First-principles data

With PBEsol+DMFT, we obtain for SrRhGe3 (I4mm) (at 5 GPa) a largest long-lived d-shell local moment in the paramagnetic state of 0.038 Bohr magnetons, a largest equal-time local magnetic moment of any d shell of 1.126 Bohr magnetons and a quasiparticle mass enhancement factor m*/m$_{b}$ of 1.023.
Calculations on Zr$_{2}$RhGa (P2$_{1}$/m) with r2SCAN yield a Rh–Ga nearest-neighbor distance of 2.70 Å and a Zr–Rh nearest-neighbor distance of 2.73 Å.
With r2SCAN+rVV10, we obtain for Pd(111)/TiO$_{2}$(110) (brookite type) an interface spacing of 1.93 Å.
With r2SCAN+rVV10, we obtain for P63/mmc Ti(0001) on I4/mmm KAgO(101) (remark: this method failed a lab check: work of separation) an ideal work of separation of 2.69 J/m².
Calculations on TlLaZnSe$_{3}$ (Cmcm) with r2SCAN+SOC yield a VB spin splitting of 0.00 meV, a valence-band linear Rashba/Dresselhaus spin-splitting coefficient of 0.00 eV Å, a spin splitting Δ$_{CB}$ of 0.00 meV and a spin-splitting coefficient α$_{CB}$ of 0.00 eV Å.
Calculations on the (100) facet of MgCu2-type BaPd$_{2}$ with r2SCAN yield a surface formation energy of 0.92 J/m².
With r2SCAN, we obtain for ordered Mg$_{0.5}$Cd$_{0.25}$Zn$_{0.25}$Te (P-4m2) (under biaxial strain of +1% in the (110) plane) a computed VBM–CBM gap of 1.96 eV.
With r2SCAN, we obtain for SrCeZn$_{4}$ (Imm2) a free-carrier plasma frequency of 3.08 eV, a v$_{F}$,rms of 3.19 ×10⁵ m/s, an interconnect figure of merit ρλ of 19.4 ×10⁻¹⁶ Ω m², an ω$_{p}$,min of 2.77 eV, a max. plasma freq. of 3.44 eV and a ρλ product along the best axis of 17.2 ×10⁻¹⁶ Ω m².
Calculations on Ba$_{2}$CN$_{2}$Cl$_{2}$ (C2/m) with HSE06+BSE yield an exciton binding energy (lowest direct state) of 1.277 eV, a lowest bright exciton energy of 4.638 eV and a real part of the complex refractive index at 589 nm with excitonic effects of 1.901.
As measured, Bi4Ge3O12 (I-43d) has a band gap of 4.1 eV (eulytite, 298 K, approximate value). With r2SCAN, we obtain for Bi$_{4}$Ge$_{3}$O$_{12}$ (I-43d) a computed VBM–CBM gap of 4.18 eV.
Calculations on the (010) facet of MnGaB (Cmmm) with r2SCAN yield a surface formation energy of 1.04 J/m².
With r2SCAN, we obtain for CuZr8N8S5 (P3m1) a net spin moment of 0.00 μB/atom.
Calculations on ScAl$_{2}$Si (I4/mmm) with r2SCAN yield a real part of the dielectric constant at a wavelength of 633 nm of 3.5 and an Im(ε) at 633 nm of 29.
With r2SCAN+rVV10, we obtain for MnSc$_{2}$HfSe$_{6}$ (P-31m) a net spin moment of 0.00 μB/atom.
Calculations on CdNi4Nd(100) surface (F-43m, no. 216) (outermost layer half a plane of Cd, subsurface 2 Ni) with r2SCAN yield a work function Φ of 4.19 eV.
With r2SCAN, we obtain for DyTi$_{2}$Ga$_{4}$ (I4/mmm) a smallest gallium–gallium separation d$_{min}$ of 2.59 Å, a smallest titanium–titanium separation d$_{min}$ of 2.77 Å and a Dy–Ga nearest-neighbor distance of 2.88 Å.
With rVV10, we obtain for a neutral vacant Ti site (Va$_\text{Ti}$) in TiPt$_{2}$S$_{2}$Se$_{4}$ (P-3m1) (36-atom supercell) (remark: doubtful: the average over energy may be far from the value at the Fermi level itself, and can even change the other way) a mean density of states in a window of roughly ±0.4 eV centred on E$_{F}$ of 0.373 states/eV per atom.
With r2SCAN+rVV10, we obtain for BaLuAgTeS2 (P21/m) a silver electric field gradient (V$_{zz}$) of 1.82 ×10²¹ V/m², an EFG asymmetry parameter η at the Ag site of 0.09, a barium electric field gradient (V$_{zz}$) of 1.35 ×10²¹ V/m², an EFG asymmetry parameter η at the Ba site of 0.74, a Ba NQCC (absolute value) of 7.68 MHz and a position of the highest-frequency peak in the barium NQR spectrum of 4.18 MHz.
Calculations on Y2IrIn (P4/mmm) with r2SCAN yield a partial DOS of Y 4d states at E$_{F}$ per eV and Y atom of 0.29, a partial DOS of Ir 5d states at E$_{F}$ per eV and Ir atom of 0.81, a partial DOS of In 5s states at E$_{F}$ per eV and In atom of 0.046 and a partial DOS of In 5p states at E$_{F}$ per eV and In atom of 0.29.
Calculations on VSbO5 (C2/c) with r2SCAN+U yield a BTE-calculated LTC along the a axis at 300 K using r2SCAN+U of 3.89 W/m-K, a b-axis lattice thermal conductivity κ$_{l}$ at T = 300 K from Boltzmann transport theory at the r²SCAN+U level of 3.16 W/m-K, a phonon thermal conductivity in the c direction at 300 K from the BTE with r2SCAN+U force constants of 5.38 W/m-K, a maximum directional κ$_{L}$ at 300 K from the r2SCAN+U phonon Boltzmann transport equation of 5.78 W/m-K, a r2SCAN+U BTE phonon MFP at 50% thermal conductivity accumulation at 300 K of 11.4 nm and an average lattice thermal conductivity of the isotopically pure crystal at 300 K (BTE, r2SCAN+U) of 4.28 W/m-K.
Calculations on the (3-1-21) surface of Pd3S8 (R-3) with r2SCAN yield a surface formation energy of 0.44 J/m².
With PBEsol, we obtain for inverse Heusler Mn$_{2}$CoSi an elastic Debye temperature θ$_{D}$ of 566.9 K.
Calculations on Ca$_{2}$Au (Cmce) with LDA yield a mean density of states in a window of roughly ±0.2 eV centred on E$_{F}$ of 0.802 states/eV per atom.
With r2SCAN, we obtain for HfCuAl (P-62m) an ε$_{2}$^inter(3 eV) of 13 and an ε$_{2}$^inter(5 eV) of 9.2.
Calculations on Rb$_{2}$H$_{2}$Se (C2/c) with r2SCAN+rVV10 shifted to the HSE06 gap yield an optical absorption edge at 1 μm⁻¹ (direct transitions only) of 4.34 eV, a computed absorption onset energy minus bandgap of 0.24 eV, an optical absorption edge at 10 μm⁻¹ (direct transitions only) of 4.49 eV, a direct-transition absorption coefficient α(589 nm) of 0.00 per μm and an ideal solar conversion efficiency of a 0.5 micron thick PV cell without phonon-assisted absorption of 0.0 %.
Calculations on Ba6Si (P21/m) with r2SCAN yield a volume of 54.6 Å3/atom.
Calculations on Na11Li5Ba14N6 (F-43m) with r2SCAN yield a K$_{0}$ of 10 GPa.
With r2SCAN, we obtain for EuRhAl$_{4}$Si$_{2}$ (P4/mmm) a formation energy per atom of -0.63 eV atom⁻¹.
Calculations on Ba$_{3}$Sn$_{11}$ (Immm) with r2SCAN yield a N(E$_{F}$) including spin-orbit coupling of 0.50 per eV per atom.
With r2SCAN, we obtain for HfTi$_{2}$Al (Cmcm) a hafnium 5d occupation number per atom of 3.2, an occupied Hf 5d band centre relative to E$_{F}$ of -1.61 eV, a titanium 3d occupation number per atom of 2.9, an occupied Ti 3d band centre relative to E$_{F}$ of -1.20 eV, an aluminum 3p occupation number per atom of 2.5 and an occupied Al 3p band centre relative to E$_{F}$ of -2.42 eV.
Calculations on KBaNpO$_{4}$ (I4mm) with r2SCAN yield an effective density of states for holes at T = 300 K of 1e+20 cm⁻³, an E(VB) − E(VB−1) in the spin channel of the valence-band maximum of 0.74 eV and a splitting between the highest spin-up and highest spin-down valence states of 2.27 eV.
With r2SCAN, we obtain for Pd$_{8}$ZnAl$_{2}$ (C2/m) an Al NQCC (absolute value) of 3.86 MHz and a position of the highest-frequency peak in the aluminum NQR spectrum of 1.11 MHz.